First-principles data

DD-RSH-CAM run on CaZnO2 (Pna21), O vacancy, site 4a at 0.1 0.14 0.45 (remark: further charges may be stable) finished: transition level above valence band (+2/+1) = 3.24 eV, transition level below conduction band (+2/+1) = 2.25 eV, transition level above valence band (+1/0) = 3.71 eV, transition level below conduction band (+1/0) = 1.78 eV
r²SCAN run on Ti₂SiP₃ (P-4m2) finished: plasma frequency = 3.76 eV, rms Fermi velocity = 5.41 ×10⁵ m/s, resistivity times mean free path = 19.8 ×10⁻¹⁶ Ω m², lowest plasma frequency = 1.61 eV, highest plasma frequency = 4.46 eV, resistivity times mean free path along best axis = 14.2 ×10⁻¹⁶ Ω m²
r²SCAN+rVV10 run on La₂MgAlTe₅ (Cmc2₁) finished: energy of formation = -1.29 eV per atom
r²SCAN run on Ca2TmPaO6 (R3) finished: volume = 14.6 Å³ per atom
HSE run on ZrGaAl2 (I4/mmm) finished: energy of formation = -0.55 eV per atom
r²SCAN+rVV10 run on K₃CeU₂Te₆ (C2/m) finished: hole mass (along a) = 2.0 m_e, hole mass (along b) = 4.4 m_e
r²SCAN run on Sc₃MoN₅ (P1) finished: net moment = 0.00 μB per atom
r²SCAN+rVV10 run on AgLaOS(001) [P4/nmm] covered by BeO(11-20) [P6₃mc] finished: shortest distance across = 2.37 Å
GGA-PBEsol run on L12 Fe₃Pt (Pm-3m), -1.2% biaxial strain in the (110) plane finished: calculated band gap = 0.00 eV
r²SCAN+rVV10 run on non-crystalline Sb-Se-Ge (33 at.% Se and 29 at.% Ge, balance Sb) (remark: a learned potential made the glass) finished: harmonic heat capacity (100 K) = 0.197 J/(g K), harmonic heat capacity (150 K) = 0.230 J/(g K), harmonic heat capacity (200 K) = 0.244 J/(g K), harmonic heat capacity (250 K) = 0.252 J/(g K), harmonic heat capacity (300 K) = 0.256 J/(g K), harmonic heat capacity (400 K) = 0.261 J/(g K)
r²SCAN run on Ti₅NbSb₂ (P-4m2) finished: magnon bandwidth = 344 meV
r²SCAN + spin-orbit coupling run on Na2AuBi (Cmcm) (remark: The undoped crystal's own electrons and holes change the coefficient by 10 μV/K or more up to 10¹⁸ per cm³ at 300 K, up to 10¹⁹ at 600 K and up to 10²⁰ at 900 K, and the second set's often at heavier doping and lower temperature too. Those values hang on the gap, and on giving electrons and holes the same relaxation time. r2SCAN usually makes a gap too narrow. HSE06 gives these bands a gap of 0.39 eV) finished: undoped conductivity over relaxation time (300 K) = 0.026 ×10¹⁸ per Ω m s, undoped conductivity over relaxation time (600 K) = 0.88 ×10¹⁸ per Ω m s, undoped conductivity over relaxation time (900 K) = 3.6 ×10¹⁸ per Ω m s
r²SCAN run on Cu₂CdGeTe₃Se (Cm) finished: shear modulus = 23 GPa, Young's modulus = 61 GPa
r²SCAN+U run on FrCrMo₂O₈ (P-3m1) finished: energy above hull = 0.0 meV/atom, density = 4.26 g/cm³, formation energy with spin-orbit coupling = -2.127 eV/atom
r²SCAN run on La₃Rh₂Zn (P4/mmm) finished: plasma frequency = 3.50 eV, rms Fermi velocity = 4.39 ×10⁵ m/s, resistivity times mean free path = 19.1 ×10⁻¹⁶ Ω m², lowest plasma frequency = 2.65 eV, highest plasma frequency = 3.85 eV, resistivity times mean free path along best axis = 15.9 ×10⁻¹⁶ Ω m²
r²SCAN run on Cu₂ZnSiSe₃S (Cm) finished: mean on site force constant (Cu) = 69 N/m, mean on site force constant (Zn) = 89 N/m, mean on site force constant (Si) = 230 N/m, mean on site force constant (Se) = 153 N/m, mean on site force constant (S) = 166 N/m